DFT results

* In3AlAs4 [P-43m], gap: HSE06, wavelength: 193, period: 100, width: 30, height: 300: r²SCAN+rVV10 with the gap of HSE06, with independent particles film refractive index at 193 nm 1.58, film k at 193 nm 2.61